Calculated properties

We ran DFT-r2SCAN on Ru3PtAl4 (space group Pmmm) and found that its energy above the ground-state hull is 23 meV/atom, its E_coh is 5.75 eV per atom, its DOS at E_F is 0.49 per eV per atom, its unrenormalized Sommerfeld coefficient γ_0 is 9.28 mJ/(mol K²), its density is 9.37 g cm⁻³ and its DFT+SOC formation energy is -0.873 eV per atom.

We ran DFT-r2SCAN on Ti5Cu (space group Cmmm) and found that its energy above the ground-state hull is 82 meV/atom, its E_coh is 4.53 eV per atom, its DOS at E_F is 0.76 per eV per atom, its unrenormalized Sommerfeld coefficient γ_0 is 10.74 mJ/(mol K²) and its density is 5.13 g cm⁻³.

We ran DFT-r2SCAN on monoclinic Y₂Mn₄Al₃C₃ (space group C2/c, monoclinic) and found that its energy above the ground-state hull is 17 meV/atom, its E_coh is 4.92 eV per atom, its DOS at E_F is 0.49 per eV per atom, its unrenormalized Sommerfeld coefficient γ_0 is 13.7 mJ/(mol K²) and its density is 5.13 g cm⁻³.

We ran DFT-r2SCAN on Hf4CP2N (space group P-3m1) and found that its energy above the ground-state hull is 97 meV/atom, its E_coh is 6.98 eV per atom, its DOS at E_F is 0.33 per eV per atom, its unrenormalized Sommerfeld coefficient γ_0 is 6.16 mJ/(mol K²), its density is 11.2 g cm⁻³ and its DFT+SOC formation energy is -1.403 eV per atom.

When cubic ScTiIrZn (space group F-43m, cubic) is calculated with DFT-r2SCAN, the energy above the ground-state hull is 72 meV/atom, the E_coh is 4.98 eV per atom, the DOS at E_F is 0.49 per eV per atom, the unrenormalized Sommerfeld coefficient γ_0 is 4.60 mJ/(mol K²), the density is 9.00 g cm⁻³ and the DFT+SOC formation energy is -0.654 eV per atom.

We ran DFT-r2SCAN on orthorhombic SmPdGa (space group Pnma, orthorhombic) and found that its energy above the ground-state hull is 0.0 meV/atom, its DOS at E_F is 0.56 per eV per atom, its unrenormalized Sommerfeld coefficient γ_0 is 3.99 mJ/(mol K²) and its density is 8.91 g cm⁻³.

We ran DFT-r2SCAN on tetragonal ScHf₂Zn (space group I4/mmm, tetragonal) and found that its energy above the ground-state hull is 68 meV/atom, its E_coh is 4.69 eV per atom, its DOS at E_F is 0.81 per eV per atom, its unrenormalized Sommerfeld coefficient γ_0 is 7.64 mJ/(mol K²), its density is 9.49 g cm⁻³ and its DFT+SOC formation energy is -0.137 eV per atom.

When monoclinic Ca₆Au₂NS (space group P2₁/c, monoclinic) is calculated with r2SCAN+rVV10, the energy above the ground-state hull is 100 meV/atom, the E_coh is 3.91 eV per atom, the DOS at E_F is 0.63 per eV per atom, the unrenormalized Sommerfeld coefficient γ_0 is 14.8 mJ/(mol K²), the density is 4.56 g cm⁻³ and the DFT+SOC formation energy is -1.041 eV per atom.

When hexagonal Y₆MnTe₂ (space group P-62m, hexagonal) is calculated with r2SCAN+rVV10, the energy above the ground-state hull is 5 meV/atom, the E_coh is 4.56 eV per atom, the DOS at E_F is 0.54 per eV per atom, the unrenormalized Sommerfeld coefficient γ_0 is 11.43 mJ/(mol K²), the density is 5.66 g cm⁻³ and the DFT+SOC formation energy is -0.723 eV per atom.

We ran r2SCAN+U on cubic Na₄AgCu₃F₁₂ (space group Im-3, cubic) and found that its energy above the ground-state hull is 100 meV/atom, its DOS at E_F is 0.72 per eV per atom, its unrenormalized Sommerfeld coefficient γ_0 is 33.8 mJ/(mol K²) and its density is 4.08 g cm⁻³.

We ran DFT-r2SCAN on orthorhombic LaScSi₃ (space group Cmcm, orthorhombic) and found that its energy above the ground-state hull is 53 meV/atom, its E_coh is 5.11 eV per atom, its DOS at E_F is 0.40 per eV per atom, its unrenormalized Sommerfeld coefficient γ_0 is 4.75 mJ/(mol K²) and its density is 4.40 g cm⁻³.

We ran DFT-r2SCAN on tetragonal Sc₂CoIr₃Si₄ (space group P-4m2, tetragonal) and found that its energy above the ground-state hull is 71 meV/atom, its E_coh is 6.21 eV per atom, its DOS at E_F is 0.57 per eV per atom, its unrenormalized Sommerfeld coefficient γ_0 is 13.4 mJ/(mol K²), its density is 9.10 g cm⁻³ and its DFT+SOC formation energy is -0.919 eV per atom.

We ran DFT-r2SCAN on tetragonal MgInSn₂ (space group P4/mmm, tetragonal) and found that its energy above the ground-state hull is 114 meV/atom, its E_coh is 2.64 eV per atom, its DOS at E_F is 0.39 per eV per atom, its unrenormalized Sommerfeld coefficient γ_0 is 3.72 mJ/(mol K²), its density is 6.16 g cm⁻³ and its DFT+SOC formation energy is 0.019 eV per atom.

We ran DFT-r2SCAN on CaLa2Ag9 (space group R-3m) and found that its energy above the ground-state hull is 75 meV/atom, its E_coh is 3.17 eV per atom, its DOS at E_F is 0.63 per eV per atom, its unrenormalized Sommerfeld coefficient γ_0 is 17.8 mJ/(mol K²) and its density is 8.16 g cm⁻³.

We ran DFT-r2SCAN on orthorhombic Mg₆ZnSn (space group Amm2, orthorhombic) and found that its energy above the ground-state hull is 106 meV/atom, its E_coh is 1.90 eV per atom, its DOS at E_F is 0.36 per eV per atom, its unrenormalized Sommerfeld coefficient γ_0 is 6.80 mJ/(mol K²), its density is 3.21 g cm⁻³ and its DFT+SOC formation energy is -0.022 eV per atom.

We ran DFT-r2SCAN on monoclinic Ta₃Nb₂V (space group C2/m, monoclinic) and found that its energy above the ground-state hull is 50 meV/atom, its E_coh is 6.89 eV per atom, its DOS at E_F is 1.13 per eV per atom, its unrenormalized Sommerfeld coefficient γ_0 is 16.02 mJ/(mol K²), its density is 12.36 g cm⁻³ and its DFT+SOC formation energy is 0.008 eV per atom.